Calculated properties

intermetallic NbV3Pd8 (C2/m, no. 12), using the Ta3NbPd8 cell parameters by r²SCAN => density of states within about 0.4 eV of the Fermi level 0.826 states/eV per atom, spin polarisation near the Fermi level 21.16 %, largest spin moment on one atom 1.709 μB
La2SbSe (P4/mmm, no. 123), Va_{Se}⁰ center, simulation box of 32 atoms by r²SCAN => density of states within about 0.4 eV of the Fermi level 0.492 states/eV per atom
intermetallic CoIrNi2Cu8 (I4/mmm, no. 139) by r2SCAN+rVV10 => density of states within about 0.4 eV of the Fermi level 0.650 states/eV per atom, largest spin moment on one atom 2.101 μB, energy of mixing from IrNiCu4 and CoNiCu4 in the P4/mmm structure -25.61 meV/atom
Cr2TaMoC4 (chromium tantalum molybdenum carbide) (Cm, no. 8) by PBEsol => density of states within about 0.4 eV of the Fermi level 0.526 states/eV per atom, energy relative to the Pmm2 order with 44% unlike pairs -2.940 meV/atom
intermetallic FePdNi (P-6m2, no. 187) by PBEsol => density of states within about 0.4 eV of the Fermi level 0.839 states/eV per atom, spin polarisation near the Fermi level -52.50 %, largest spin moment on one atom 2.865 μB
layered perovskite Sr2RuO4 (I4/mmm), Sb substituting for Ru, 1 in 5 by r2SCAN+rVV10 => density of states within about 0.4 eV of the Fermi level 0.356 states/eV per atom
Zr2Re2STe7 (P3m1, no. 156) by r2SCAN+rVV10 => density of states within about 0.4 eV of the Fermi level 0.537 states/eV per atom
ScPdNiSi3 (scandium palladium nickel silicide) (C2/m, no. 12), In_{Pd} center, 1/8 substitution by r2SCAN+SOC => density of states within about 0.4 eV of the Fermi level 0.348 states/eV per atom
rhombohedral vanadium trioxide, Fe_{V} center, 1/16 substitution by HSE06 => density of states within about 0.4 eV of the Fermi level 0.038 states/eV per atom, spin polarisation near the Fermi level -27.28 %, net spin moment of the cell 35 μB, largest spin moment on one atom 4.190 μB
intermetallic Ca2IrRh3 (R-3m, no. 166) by LDA (VWN) => density of states within about 0.4 eV of the Fermi level 1.106 states/eV per atom
intermetallic Ba2Mg4Sn3Bi (P-4m2, no. 115), Bi_{Ba}⁰ center, simulation box of 30 atoms by HSE06 (remark: doubtful) => density of states within about 0.4 eV of the Fermi level 0.206 states/eV per atom
NbWZr2S8 (niobium tungsten zirconium sulfide) (P3m1, no. 156) by MS2 => density of states within about 0.4 eV of the Fermi level 0.346 states/eV per atom
intermetallic YSc3Pd8Cu4 (Immm, no. 71) by BEEF-vdW => density of states within about 0.4 eV of the Fermi level 0.334 states/eV per atom
Sr2Pt4AlGe3 (strontium platinum aluminum germanide) (P-4m2, no. 115) by HSE06 => density of states within about 0.4 eV of the Fermi level 0.435 states/eV per atom
Zn3PbSe4 (zinc lead selenide) (Pm-3m, no. 221) by LDA => density of states within about 0.4 eV of the Fermi level 0.165 states/eV per atom, shear modulus (Hill average) 37.43 GPa, Young's modulus (Hill average) 96.62 GPa, highest zone-centre vibration of the computed cell 193.0 cm⁻¹, Poisson's ratio (Hill average) 0.291, longitudinal speed of sound in a polycrystal 4.153 km/s
Ba3Fe2InO9 (P-3m1), Mn substituting for Fe, 1 in 4 by r²SCAN => density of states within about 0.4 eV of the Fermi level 0.149 states/eV per atom, spin polarisation near the Fermi level 26.80 %, net spin moment of the cell 13 μB, largest spin moment on one atom 3.066 μB
intermetallic Y2IrNiZn (Imm2, no. 44) by PBEsol => density of states within about 0.4 eV of the Fermi level 0.635 states/eV per atom
intermetallic Cu3AuAg2Zn8 (Pm, no. 6), 2.5 GPa by OFR2 (remark: doubtful: the cell's symmetry or starting geometry may have kept it from a lower structure) => density of states within about 0.4 eV of the Fermi level 0.227 states/eV per atom
CuGe2As3 (Cm, no. 8) by HSE06 => density of states within about 0.4 eV of the Fermi level 0.059 states/eV per atom
Ti2ZrMoSe8 (titanium zirconium molybdenum selenide) (C2/m, no. 12), under biaxial strain of +3% in the (100) plane by r²SCAN => density of states within about 0.4 eV of the Fermi level 0.316 states/eV per atom, spin polarisation near the Fermi level 63.53 %, largest spin moment on one atom 1.719 μB
intermetallic TaRuCu3Pt (Cm, no. 8), ordered Cm structure with 42% unlike-atom pairs by HSE06 => density of states within about 0.4 eV of the Fermi level 0.501 states/eV per atom
intermetallic MnPdAl2 (P4/mmm, no. 123) by BEEF-vdW => density of states within about 0.4 eV of the Fermi level 0.482 states/eV per atom, spin polarisation near the Fermi level -30.57 %, largest spin moment on one atom 2.188 μB
niobium metal (Im-3m, no. 229) by vdW-DF3-opt1 => density of states within about 0.4 eV of the Fermi level 1.430 states/eV per atom
intermetallic Ta2Mo3Ni (R-3m, no. 166) by HSE06 => density of states within about 0.4 eV of the Fermi level 0.885 states/eV per atom